Computed values

When ordered KSn0.5Ge0.5Br3 in R3 is calculated with LDA, the electron band mass is 0.26 m0.

We ran PBEsol on ZrInNaF6 in P312 and found that its electron band mass is 0.91 m0.

When layered hexagonal MoMgN2 (+3% biaxial (0001) strain at constant perpendicular cell length) is calculated with LDA (remark: doubtful: the gap is so narrow that the bands may be inverted), the electron band mass is 0.56 m0.

When AgCsC2 in P4/mmm is calculated with HSE06, the electron band mass is 0.48 m0.

We ran rVV10 on C28H32ZnO9 in C2 (remark: doubtful: the cell isn't fully relaxed) and found that its electron band mass is 2.82 m0.

We ran r2SCAN on RbHoSe2O8 in P-3 and found that its electron band mass is 0.62 m0.

We ran PBEsol on SrBaB2Se5 in P1 (remark: doubtful) and found that its electron band mass is 1.28 m0.

When MgAu2GeS2Se2 in C2 is calculated with PBEsol (remark: doubtful), the electron band mass is 0.52 m0.

When CuAcSbH in P3m1 is calculated with r2SCAN, the electron band mass is 0.21 m0.

When CuVO7Se2 in P21/c is calculated with r2SCAN+rVV10, the electron band mass is 13.00 m0.

When AlGa5P4Sb2 in Pmm2 is calculated with PBEsol+D3(BJ) (remark: doubtful), the electron band mass is 0.10 m0.

When ZrHSeI in R3m is calculated with r2SCAN+rVV10, the electron band mass is 0.88 m0.

We ran r2SCAN+rVV10 on Tl5CmS4 in C2/m and found that its electron band mass is 0.41 m0.

We ran r2SCAN on Pd2TlS3 in P-3m1 and found that its electron band mass is 0.48 m0.

We ran r2SCAN on NaGdMo2O8 in I-4 and found that its electron band mass is 2.30 m0.

When IrPbCsH6 in P3m1 is calculated with rSCAN, the electron band mass is 0.95 m0.

When ScInSi2O7 in Imma (-3% biaxial strain in the (001) plane, other dimensions held) is calculated with r2SCAN, the electron band mass is 0.60 m0.

When MgGeO3 in P4mm (in the MgTiO3 lattice) is calculated with LDA, the electron band mass is 0.16 m0.

We ran r2SCAN+rVV10 on LiNa2Br3 in Immm and found that its electron band mass is 0.34 m0.

When CuRbS in Pnma is calculated with r2SCAN+rVV10, the electron band mass is 0.56 m0.

When SrSeO3 in Pnma is calculated with r2SCAN, the electron band mass is 2.80 m0.

We ran r2SCAN+rVV10 on KCdCl2F in P21/m and found that its electron band mass is 0.49 m0.

When CdI2-type NiO2 is calculated with r2SCAN+U+rVV10, the electron band mass is 0.89 m0.

When V2ScYO8 in I-4m2 is calculated with r2SCAN, the electron band mass is 1.20 m0.

We ran r2SCAN on orthorhombic perovskite ScTbO3 and found that its electron band mass is 2.70 m0.

When K4Mo2O6S2·3H2O in C2/c is calculated with r2SCAN, the electron band mass is 6.00 m0.

When ZnKRbTe in F-43m (in the RbKHgTe lattice) is calculated with PBEsol, the electron band mass is 0.38 m0.

When Zn2PbTl3F9 in P-3m1 is calculated with r2SCAN, the electron band mass is 0.97 m0.

When Mg3(PO4)2·8H2O in C2/m is calculated with r2SCAN+rVV10, the electron band mass is 0.48 m0.

We ran rev-vdW-DF2 on SbAs3Se6 in P21/m (under uniaxial strain of +1.6% in the [100] direction, other dimensions fixed) and found that its electron band mass is 0.19 m0.

When PdRb2Br4 in P4/mmm is calculated with r2SCAN+rVV10, the electron band mass is 0.90 m0.

We ran r2SCAN+rVV10 on C15H21NO3 in P21 and found that its electron band mass is 3.00 m0.